Computed values

compound, symmetry, system, theory, result
Zr2HfCN2, "P-3m1, no. 164", -, PBEsol, frequency of the lowest Γ-point optical mode (negative values denote imaginary frequencies) 114.6 cm⁻¹; ρph(300 K) in the ab plane 12.91 uOhm cm; e-ph resistivity at room temperature (I ∥ c) 15.85 uOhm cm; λe-ph 0.571; electron mean free path at room temperature 7.136 nm
TiMoN, "R3m, no. 160", -, PBEsol, frequency of the lowest Γ-point optical mode (negative values denote imaginary frequencies) 203.0 cm⁻¹
half-Heusler LiAlSi, -, (110)-plane biaxial strain: +2%, r2SCAN, frequency of the lowest Γ-point optical mode (negative values denote imaginary frequencies) 331.0 cm⁻¹
W2RhAl5, "P4/mmm, no. 123", -, PET-OMat-S (machine-learned potential), frequency of the lowest Γ-point optical mode (negative values denote imaginary frequencies) 73.12 cm⁻¹
hcp Re, P63/mmc, at 2 GPa, EAM (force field), frequency of the lowest Γ-point optical mode (negative values denote imaginary frequencies) 126.9 cm⁻¹
AlScSi2O7, "C2, no. 5", -, MACE-MPA-0 (machine-learned potential), frequency of the lowest Γ-point optical mode (negative values denote imaginary frequencies) 104.5 cm⁻¹
HfSiC2, R3m, -, LDA, frequency of the lowest Γ-point optical mode (negative values denote imaginary frequencies) 125.2 cm⁻¹
Mo6IrAu, "Pm-3, no. 200", -, PBE, frequency of the lowest Γ-point optical mode (negative values denote imaginary frequencies) 86.27 cm⁻¹